Simulation summary

| Crystal | Theory | Remark | Result |
|---|---|---|---|
| tetragonal Ga2AsP(100) [zincblende (110)]/cubic K2Se(111) heterojunction, fit 3 | r2SCAN+rVV10 with HSE06 band edges | - | valence band lineup (Ga2AsP measured from K2Se) -0.533 eV; conduction band lineup (Ga2AsP measured from K2Se) -1.73 eV |
| Fm-3m CrN(100) on I4/mcm KN3(112) | r2SCAN+rVV10 with HSE06 band edges | - | valence band lineup (CrN measured from KN3) 2.16 eV; conduction band lineup (CrN measured from KN3) -1.74 eV |
| cubic SiC2N4(110)/orthorhombic Sc2S3(001) heterojunction | r2SCAN+rVV10 with HSE06 band edges | - | valence band lineup (SiC2N4 measured from Sc2S3) -1.29 eV; conduction band lineup (SiC2N4 measured from Sc2S3) 2.34 eV |
| cubic LaP(100)/cubic Sc2O3(100) heterojunction | r2SCAN+rVV10 with HSE06 band edges | - | valence band lineup (LaP measured from Sc2O3) 3.22 eV; conduction band lineup (LaP measured from Sc2O3) -2.39 eV |
| P3121 Te(10-10) on Pnma LaYO3(100) | r2SCAN+rVV10 with HSE06 band edges | - | valence band lineup (Te measured from LaYO3) 2.85 eV; conduction band lineup (Te measured from LaYO3) -3.10 eV |
| tetragonal InGaP2(100) [zincblende (110)]/cubic SiGe(110) heterojunction | hybrid DFT (HSE06) | not checked against measurements | valence band lineup (InGaP2 measured from SiGe) -0.63 eV; conduction band lineup (InGaP2 measured from SiGe) 0.14 eV |
| orthorhombic OsP2(101)/trigonal CaMg2As2(10-11) heterojunction | r2SCAN+rVV10 with HSE06 band edges | - | valence band lineup (OsP2 measured from CaMg2As2) 0.0500 eV; conduction band lineup (OsP2 measured from CaMg2As2) -0.416 eV |
| cubic PbS(100)/tetragonal BaZrN2(001) heterojunction | r2SCAN+rVV10 with HSE06 band edges | - | valence band lineup (PbS measured from BaZrN2) 0.97 eV |
| α-Mg3Sb2(0001)/cubic BaF2(111) heterojunction | r2SCAN+rVV10 with HSE06 band edges | - | valence band lineup (Mg3Sb2 measured from BaF2) 7.66 eV; conduction band lineup (Mg3Sb2 measured from BaF2) -0.659 eV |
| pyrochlore Ca2Ta2O7(110)/cubic Rb2PbCl6(110) heterojunction | r2SCAN+rVV10 with HSE06 band edges | - | valence band lineup (Ca2Ta2O7 measured from Rb2PbCl6) 1.54 eV; conduction band lineup (Ca2Ta2O7 measured from Rb2PbCl6) 2.98 eV |
| cubic Si(110)/tetragonal CuGaSe2(110) heterojunction | r2SCAN+rVV10 with HSE06 band edges | - | valence band lineup (Si measured from CuGaSe2) 0.19 eV; conduction band lineup (Si measured from CuGaSe2) -0.06 eV |
| cuprite Cu2O(110)/β-SiB3(010) heterojunction | r2SCAN+rVV10 with HSE06 band edges | - | valence band lineup (Cu2O measured from SiB3) 0.0756 eV; conduction band lineup (Cu2O measured from SiB3) -0.162 eV |
| tetragonal Si3Ge(112) [diamond structure (110)]/cubic Sc2O3(110) heterojunction | r2SCAN+rVV10 with HSE06 band edges | - | valence band lineup (Si3Ge measured from Sc2O3) 3.47 eV; conduction band lineup (Si3Ge measured from Sc2O3) -1.40 eV |
| β-TeO3(10-11)/orthorhombic AlGaN2(010) [wurtzite (10-10)] heterojunction | r2SCAN+rVV10 with HSE06 band edges | - | valence band lineup (TeO3 measured from AlGaN2) -1.19 eV; conduction band lineup (TeO3 measured from AlGaN2) -2.43 eV |
| Pna21 ZnCl2(110) on Pna21 ZnSiN2(100) | r2SCAN+rVV10 with HSE06 band edges | - | valence band lineup (ZnCl2 measured from ZnSiN2) -1.53 eV; conduction band lineup (ZnCl2 measured from ZnSiN2) -0.840 eV |
| tetragonal Ga2AsP(001) [zincblende (100)]/hexagonal Al5C3N(0001) heterojunction | r2SCAN+rVV10 with HSE06 band edges | - | valence band lineup (Ga2AsP measured from Al5C3N) 0.87 eV; conduction band lineup (Ga2AsP measured from Al5C3N) 0.33 eV |
| P3121 Se(10-10) on Cmcm BaPdS2(010) | r2SCAN+rVV10 with HSE06 band edges | - | valence band lineup (Se measured from BaPdS2) -0.14 eV; conduction band lineup (Se measured from BaPdS2) 0.23 eV |
| orthorhombic LiC(112)/hexagonal CdS(11-20) heterojunction | r2SCAN+rVV10 with HSE06 band edges | - | valence band lineup (LiC measured from CdS) -1.30 eV; conduction band lineup (LiC measured from CdS) 1.16 eV |
| tetragonal CdSnAs2(110)/cubic InAs(110) heterojunction | r2SCAN+rVV10 with dielectric-dependent hybrid r2SCAN band edges | not checked against measurements | valence band lineup (CdSnAs2 measured from InAs) 0.04 eV; conduction band lineup (CdSnAs2 measured from InAs) -0.06 eV |
| columbite CaNb2O6(100)/cubic Si(110) heterojunction, fit 2 | r2SCAN+rVV10 with HSE06 band edges | - | valence band lineup (CaNb2O6 measured from Si) -1.11 eV; conduction band lineup (CaNb2O6 measured from Si) 3.05 eV |
| Fm-3m Li2Se(110) on P3221 SiO2(01-11) | r2SCAN+rVV10 with HSE06 band edges | - | valence band lineup (Li2Se measured from SiO2) 3.37 eV; conduction band lineup (Li2Se measured from SiO2) -0.82 eV |
| tetragonal BiOF(001)/antiperovskite Sr3BiN(100) heterojunction | r2SCAN+rVV10 with HSE06 band edges | - | valence band lineup (BiOF measured from Sr3BiN) -3.20 eV; conduction band lineup (BiOF measured from Sr3BiN) 0.278 eV |
| P42/mnm ZnF2(101) on P63/mmc WS2(0001) | r2SCAN+rVV10 with HSE06 band edges | - | valence band lineup (ZnF2 measured from WS2) -3.93 eV; conduction band lineup (ZnF2 measured from WS2) 0.717 eV |
| α-BaCu2S2(100)/orthorhombic Bi2SiO5(110) heterojunction | r2SCAN+rVV10 with HSE06 band edges | - | valence band lineup (BaCu2S2 measured from Bi2SiO5) 2.31 eV; conduction band lineup (BaCu2S2 measured from Bi2SiO5) 0.604 eV |